[MACE-MPA-0 (machine-learned potential)] AuInSTe in R3m: volume of the conventional unit cell (hexagonal axes) = 376.6 Å³, number of atoms in the cell = 12, volume per atom = 31.38 Å³
[GGA-PBE] La2MnSi3 in P6/mmm: volume of the conventional unit cell = 261.8 Å³, number of formula units Z = 2
[HSE] iridarsenite (iridium diarsenide): volume of the conventional unit cell = 208.3 Å³, number of atoms in the cell = 12
[r²SCAN] HgSiSe in Pmn21: volume of the conventional unit cell (Z = 2) = 153.0 Å³
[MACE-MPA-0 (machine-learned potential)] Zr2NiGa in P4/mmm: volume of the conventional unit cell (Z = 1) = 70.82 Å³, volume per atom = 17.71 Å³
[HSE] MgGaAs in C2: volume of the conventional unit cell = 271.0 Å³, number of formula units Z = 4
[PET-OMAD-S (machine-learned potential)] W2N (ditungsten nitride) in R-3m: volume of the conventional unit cell (hexagonal axes) = 106.8 Å³, number of atoms in the cell = 9, volume per atom = 11.87 Å³
[r2SCAN+rVV10] Rb3PaU2S6 in C2/m: volume of the conventional unit cell = 663.4 Å³, number of atoms in the cell = 24, volume per atom = 27.64 Å³
[PET-OMat-S (machine-learned potential)] Co3Ir2Si10 in R-3m: volume of the conventional unit cell (hexagonal axes) = 629.7 Å³, number of formula units Z = 3
[r2SCAN+rVV10] C9H14Cl3HgN in Ama2: volume of the conventional unit cell (Z = 4) = 1279 Å³, volume per atom = 11.42 Å³
[GGA-PBEsol] Pd4P in I41/a: volume of the conventional unit cell (20 atoms) = 288.9 Å³
[HISS] Ag3In2Sn3 in R-3m (remark: doubtful: it relaxed to a cell whose proportions differ from the given one's by over 8%): volume of the conventional unit cell (hexagonal axes) = 548.1 Å³, number of formula units Z = 3, volume per atom = 22.84 Å³
[r²SCAN] MgHg3S2Te2 in Pm: volume of the conventional unit cell (8 atoms) = 239.1 Å³
[GGA-PBEsol] InBi (indium monobismuthide) in P21/m: volume of the conventional unit cell = 349.8 Å³, number of atoms in the cell = 12
[r²SCAN] Zr3HfO8 in I-42m: volume of the conventional unit cell = 270.0 Å³, number of atoms in the cell = 24
[r2SCAN+rVV10+SOC] InSb3Se3Te3 in Pm: volume of the conventional unit cell = 297.2 Å³, number of formula units Z = 1